According to DFT (LDA), cubic Mg2Ge has a volume of the conventional unit cell (Z = 4) of 249.3 Å³.
At the PET-MAD-S 1.6 (machine-learned potential) level, HfTiN [Pmn21] shows a unit cell volume of 82.59 Å³ and a number of formula units Z of 2.
At the hybrid DFT (HSE06) level, Sn3PbGe8 [Cm] shows a volume of the conventional unit cell (Z = 2) of 650.1 Å³ and a volume per atom of 27.09 Å³.
At the r2SCAN+rVV10 level, NaMnTe2 [Pc, monoclinic] shows a unit cell volume of 240.6 Å³, a number of atoms in the cell of 8 and a volume per atom of 30.07 Å³.
According to DFT (r2SCAN), Ti2Co3Zn2 [R-3m, rhombohedral] has a cell volume V (hexagonal axes) of 279.1 Å³ and a number of atoms in the cell of 21.
At the DFT (PBE) level, NbSi4C5 [P3m1, trigonal] shows a unit cell volume of 112.9 Å³ and a number of formula units Z of 1.
According to DFT (r2SCAN), CaAgZn2 [R-3m] has a volume of the unit cell (hexagonal axes, 12 atoms) of 255.7 Å³.
At the DFT (PBEsol) level, Ag2HfS2Te [C2/m, monoclinic] shows a cell volume (24 atoms) of 585.0 Å³.
According to rMS-RPBEl, Ti3Co4Cu [R-3m] has a conventional cell volume (hexagonal axes, Z = 3) of 294.8 Å³.
At the DFT (r2SCAN) level, Ti2RuGa2 [P4/mbm] shows a cell volume (Z = 2) of 150.6 Å³.
At the DFT (PBEsol) level, GaBPSb [Pmm2, orthorhombic] shows a cell volume V of 74.41 Å³ and a number of formula units Z of 1.
According to hybrid DFT (HSE06), BaAu4Sb [F-43m, cubic] has a unit cell volume (Z = 4) of 544.7 Å³.
At the SevenNet-0 (machine-learned potential) level, Ga4AlP5 [Imm2, orthorhombic] shows a cell volume V of 417.6 Å³, a number of formula units Z of 2 and a volume per atom of 20.88 Å³.
According to DFT (PBE), FeCo2Ni [P4mm, tetragonal] has a volume of the conventional unit cell (Z = 1) of 44.43 Å³.
At the DFT (r2SCAN) level, Na2Mg2NiGa4Al18Ti2O41 [Cm] shows a unit cell volume of 1407 Å³ and a number of formula units Z of 2.
At the PET-MAD-S 1.6 (machine-learned potential) level, InGaAsSb [P3m1, trigonal] shows a volume of the unit cell (4 atoms) of 114.7 Å³ and a volume per atom of 28.68 Å³.
At the r2SCAN+rVV10 level, C9H12O5 [P2_1, monoclinic] shows a cell volume V of 437.8 Å³, a number of atoms in the cell of 52 and a volume per atom of 8.420 Å³.
According to BEEF-vdW, SrAu2CuGe [Imm2] has a unit cell volume of 223.3 Å³, a number of atoms in the cell of 10 and a volume per atom of 22.33 Å³.
According to rev-vdW-DF2, YOBr [R-3m, rhombohedral] has a unit-cell volume (hexagonal axes) of 375.4 Å³ and a number of atoms in the cell of 18.
According to PET-OMat-S (machine-learned potential), Ag2CuHgAs2S6 [P1, triclinic] has a cell volume V of 268.7 Å³ and a number of atoms in the cell of 12.
At the DFT (r2SCAN) level, NaPd2Al [Fm-3m] shows a volume of the conventional unit cell of 242.9 Å³ and a number of atoms in the cell of 16.
At the r2SCAN+rVV10 level, CdZnCl4 [C2/m, monoclinic] shows a volume of the unit cell of 820.8 Å³ and a number of formula units Z of 6.
According to SevenNet-0 (machine-learned potential), L12 ScGa3 [Pm-3m] has a unit cell volume (Z = 1) of 69.89 Å³.
According to DFT (r2SCAN), ordered InP0.8Sb0.2 [Imm2, orthorhombic] has a cell volume V of 548.5 Å³ and a number of atoms in the cell of 20.
At the DFT (r2SCAN) level, Sc4FeIr [C2/c] shows a unit cell volume of 478.6 Å³ and a number of atoms in the cell of 24.
According to PBE0, CsRbCu2F6 [I422, tetragonal] has a volume of the unit cell of 321.4 Å³, a number of formula units Z of 2 and a volume per atom of 16.07 Å³.
At the DFT (r2SCAN) level, Hg2GeSe4 [I-4, tetragonal] shows a cell volume of 380.7 Å³, a number of formula units Z of 2 and a volume per atom of 27.19 Å³.
At the DFT (r2SCAN) level, NaLuCr2O8 [I-4, tetragonal] shows a volume of the conventional unit cell (24 atoms) of 278.4 Å³.
According to BLYP, scheelite-type PbWO4 [I4_1/a, tetragonal] has a volume of the unit cell of 392.2 Å³, a number of atoms in the cell of 24 and a volume per atom of 16.34 Å³.
According to DFT (r2SCAN), Na2Al2SeS3 [C2, monoclinic] has a unit cell volume of 374.1 Å³ and a number of atoms in the cell of 16.
At the PET-OMAD-S (machine-learned potential) level, YGa4N5 [Immm] shows a unit cell volume of 210.5 Å³ and a number of atoms in the cell of 20.
According to PET-OMat (a learned potential that was trained on PBE), at its own relaxed structure and not DFT's, AlBr3 [P21/c] has a unit cell volume of 754.7 Å³ and a number of atoms in the cell of 16.